tetragonal Cs₆Fe₂Cl₇F₅ (No. 123)
functional: r²SCAN+U+rVV10
magnetic moment: 0.0 μB per atom

TaNbNi4Ir2 (Amm2)
functional: DFT (r2SCAN)
bulk modulus: 270 GPa

tetragonal TiSiRu₂ (No. 123)
functional: DFT (PBEsol)
longitudinal speed of sound in a polycrystal: 7.123 km/s
transverse speed of sound in a polycrystal: 3.956 km/s
elastic Debye temperature: 556.8 K

rhombohedral BiGa(BO₃)₂ (No. 148)
functional: DD-r²SCANH with spin-orbit coupling
excess of the least direct gap over the band gap by DD-r2SCANH: 0.23 eV

rhombohedral silver(III) fluoride (No. 167)
functional: DFT (r2SCAN)
largest altermagnetic splitting: 0.03 eV
lead of the best altermagnetic order over the best other: 37.7 meV per magnetic atom

monoclinic Cs₂AgGaBr₆ (No. 11)
functional: r²SCAN+rVV10
density: 4.28 g/cm³
energy above competing phases: 58 meV/atom
cohesive energy: 2.96 eV/atom

cubic LaRhSe (No. 216)
functional: DFT (r2SCAN)
electronic permittivity by r2SCAN: 14.02

orthorhombic Mn₆CoB₆ (No. 65), double counting: fixed, kelvin: 600
functional: PBEsol+DMFT at 600 K with a fixed double counting
magnetic ions' share of the states at the poorer edge of the gap by DMFT, taken as 0 if there is no gap or a wide band sets it: 0.0 %